{"compound": "Hf-Zr-Zn compound HfZr4Zn3", "space_group": "#123", "method": "r²SCAN-L", "remark": "doubtful: it relaxed to a cell whose proportions differ from the given one's by over 8%", "volume of the conventional unit cell (8 atoms) [Å³]": 157.1}
{"compound": "calcium silver gold phosphide (Ca4Ag3AuP4)", "space_group": "#44", "method": "r²SCAN+SOC", "volume of the conventional unit cell (24 atoms) [Å³]": 498.9}
{"compound": "Ge2Se3", "space_group": "P21/c", "method": "r²SCAN+rVV10", "volume of the conventional unit cell (20 atoms) [Å³]": 554.0}
{"compound": "perovskite strontium molybdate(IV)", "space_group": "#221", "method": "HSE06", "volume of the conventional unit cell [Å³]": 61.66, "number of formula units Z": 1}
{"compound": "rock-salt europium sulfide", "method": "PBE", "volume of the conventional unit cell (8 atoms) [Å³]": 200.2}
{"compound": "Fe-Be-Al compound Fe6Be6Al", "space_group": "#166", "method": "r²SCAN", "volume of the conventional unit cell (hexagonal axes) [Å³]": 389.6, "number of atoms in the cell": 39}
{"compound": "hafnium molybdenum ruthenium silicide (Hf2MoRu3Si3)", "space_group": "#38", "method": "r²SCAN", "volume of the conventional unit cell (18 atoms) [Å³]": 269.0}
{"compound": "MgZn7SeTe7", "space_group": "Pmm2", "method": "PBEsol", "volume of the conventional unit cell [Å³]": 444.4, "number of atoms in the cell": 16}
{"compound": "Pd-Ag-Sn compound PdAgSn4", "space_group": "#123", "method": "MACE-MPA-0 (machine-learned potential)", "volume of the conventional unit cell (6 atoms) [Å³]": 150.5, "volume per atom [Å³]": 25.08}
{"compound": "alpha-titanium", "space_group": "#194", "method": "PET-OMAD-S (machine-learned potential)", "volume of the conventional unit cell [Å³]": 33.42, "number of atoms in the cell": 2}
{"compound": "lead zirconium titanium oxide (Pb3ZrTi2O9)", "space_group": "#25", "method": "LDA", "volume of the conventional unit cell [Å³]": 193.3, "number of atoms in the cell": 15}
{"compound": "diamond cubic tin", "method": "B3LYP", "volume of the conventional unit cell (8 atoms) [Å³]": 297.2}
{"compound": "hafnium silicate (HfSiO4)", "space_group": "#36", "method": "MACE-MPA-0+D3(BJ) (machine-learned potential)", "volume of the conventional unit cell [Å³]": 558.8, "number of atoms in the cell": 24}
{"compound": "mercury strontium arsenide (Hg4SrAs2)", "space_group": "#166", "method": "PBEsol", "volume of the conventional unit cell (hexagonal axes) [Å³]": 512.9, "number of formula units Z": 3, "volume per atom [Å³]": 24.42}
{"compound": "Ga2TeSe", "space_group": "P2/m", "method": "PET-MAD-S 1.6+D3(BJ) (machine-learned potential)", "volume of the conventional unit cell [Å³]": 219.1, "number of formula units Z": 2}
{"compound": "orthorhombic PdSn", "method": "PET-OMat-S (machine-learned potential)", "volume of the conventional unit cell (Z = 4) [Å³]": 159.3}